Computed values

Compound	Symmetry	Method	Remark	Result
YRh2In	No. 225	DFT (r2SCAN)	-	unit-cell volume 287.4 Å³; number of formula units Z 4; volume per atom 17.96 Å³
Ba3MgO4	No. 36	DFT (r2SCAN)	-	unit-cell volume (32 atoms) 632.3 Å³
TiZr3S4Se4	No. 156	r2SCAN+D3(BJ)	-	unit-cell volume 278.2 Å³; number of atoms in the cell 12
Zr3Nb6Ga	No. 123	DFT (PBE)	-	unit-cell volume (Z = 1) 192.9 Å³
CdMgZn3O5	No. 1	DFT (PBEsol)	-	unit-cell volume 126.1 Å³; number of formula units Z 1; volume per atom 12.61 Å³
KNa2SbO4	No. 121	DFT-LDA	-	unit-cell volume (16 atoms) 242.9 Å³; volume per atom 15.18 Å³
Zr3AlN	No. 63	hybrid DFT (HSE06)	-	unit-cell volume (20 atoms) 346.5 Å³
CdGa2Se3Te	No. 1	BEEF-vdW	-	unit-cell volume (Z = 1) 204.5 Å³; volume per atom 29.22 Å³
In4As3N	No. 215	PET-OMAD-S (machine-learned potential)	-	unit-cell volume 196.5 Å³; number of formula units Z 1; volume per atom 24.57 Å³
hcp Ti	-	optB88-vdW	-	unit-cell volume 34.09 Å³; number of atoms in the cell 2; volume per atom 17.05 Å³
willemite-II Si3N4	-	BLYP	-	unit-cell volume (28 atoms) 282.4 Å³; volume per atom 10.09 Å³
Hf2GaC	No. 63	PET-OMat-S (machine-learned potential)	-	unit-cell volume 263.7 Å³; number of formula units Z 4; volume per atom 16.48 Å³
NaNbO2F2	No. 14	DFT (r2SCAN)	-	unit-cell volume (24 atoms) 318.0 Å³
ScZn3	P63/mmc	DFT (PBEsol)	-	unit-cell volume (Z = 2) 124.7 Å³
Ce4TeSe3Cl4	I4mm	SevenNet-l3i5 (machine-learned potential)	-	unit-cell volume (24 atoms) 610.3 Å³
Rb3NbS4	No. 121	DFT (PBEsol)	-	unit-cell volume 640.3 Å³; number of formula units Z 2
AgHg2GaS4	No. 121	DFT (PBEsol)	-	unit-cell volume 369.5 Å³; number of formula units Z 2
Cd3Zn5O8	No. 26	hybrid DFT (HSE06)	-	unit-cell volume 428.5 Å³; number of formula units Z 2
NbSn3S3Se5	No. 6	r2SCAN+rVV10	-	unit-cell volume (Z = 1) 300.2 Å³; volume per atom 25.02 Å³
Sr2CuMnO5	No. 47	r2SCAN+U	-	unit-cell volume (Z = 1) 109.7 Å³
AsGa2AlP4	P-4m2	BLYP	-	unit-cell volume 189.9 Å³; number of atoms in the cell 8; volume per atom 23.74 Å³
Sc3CuGa3Ge2	No. 189	DFT (r2SCAN)	-	unit-cell volume 154.3 Å³; number of formula units Z 1
WTa3Se8	No. 187	rev-vdW-DF2	-	unit-cell volume 261.5 Å³; number of formula units Z 1; volume per atom 21.79 Å³
HgIn2GeN4	No. 121	DFT (r2SCAN)	-	unit-cell volume 232.5 Å³; number of formula units Z 2; volume per atom 14.53 Å³
ScFeGe	No. 139	SevenNet-0 (machine-learned potential)	doubtful: it relaxed to a cell whose proportions differ from the given one's by over 8%	unit-cell volume 193.6 Å³; number of atoms in the cell 12; volume per atom 16.13 Å³
LaB4	No. 127	rev-vdW-DF2	-	unit-cell volume 222.0 Å³; number of formula units Z 4
SrTiO3	No. 99	PET-OMAD-S (machine-learned potential)	-	unit-cell volume 58.92 Å³; number of atoms in the cell 5
CuV3O8	No. 2	DFT (r2SCAN)	-	unit-cell volume (Z = 1) 150.8 Å³
Mg2Sn2(SO4)5(SeO4)	No. 1	r2SCANh	-	unit-cell volume (Z = 1) 460.7 Å³
Ta2CrB6	No. 191	DFT (r2SCAN)	-	unit-cell volume (Z = 1) 78.75 Å³
tetragonal ZrO2	-	PET-MAD-S 1.6+D3(BJ) (machine-learned potential)	-	unit-cell volume (Z = 2) 67.14 Å³
Ag2Sn3	No. 164	DFT (r2SCAN)	-	unit-cell volume 121.9 Å³; number of atoms in the cell 5